Calculated properties

| compound | space group | theory | remark | result |
|---|---|---|---|---|
| Co2Cu2Ni | P1 | r²SCAN | another spin order may be lower | net magnetic moment 4.38 μB per formula unit |
| V3MoGa2C2 | P3m1 | r²SCAN | - | magnetic moment 0.34 μB/formula unit |
| PbMgNiO4 | Imma | r²SCAN+U | - | net magnetic moment 0.00 μB per formula unit |
| MgAl2C2 | P63mc | r²SCAN | - | total magnetic moment per formula unit 0.00 μB |
| Pd8InSb2 | C2/m | r²SCAN | - | net moment per formula unit 0.00 μB |
| KTaN2 | Pbca | r²SCAN | - | net magnetic moment 0.00 μB/formula unit |
| NiIr | C2/m | r²SCAN | - | net moment per formula unit 0.00 μB |
| NaCoVF6 | P321 | PBE+U | another spin order may be lower | net moment 1.00 μB/formula unit |
| La3Ni2B2N3 | I4/mmm | r²SCAN | - | net magnetic moment 0.00 μB/formula unit |
| Sn23O44 | C2/m | r²SCAN | - | net magnetic moment 0.00 μB per formula unit |
| CsTlCuF6 | Imma | r²SCAN | - | net magnetic moment 0.00 μB/formula unit |
| Y2SbO5 | P2_1/c | r²SCAN+rVV10 | - | total spin moment 0.00 μB per formula unit |
| NdPtIn | P-62m | r²SCAN | other calculations of this phase find no net moment | net moment per formula unit 3.46 μB |
| HfTi5Zn6 | Immm | r²SCAN | - | magnetic moment per formula unit 0.00 μB |
| Cs3MnI6 | P2_1/c | r²SCAN+U+rVV10 | the magnetic order is undecided | total magnetic moment 4.0 μB per formula unit |
| OsO2 | Pnma | r²SCAN | - | magnetic moment per formula unit 0.00 μB |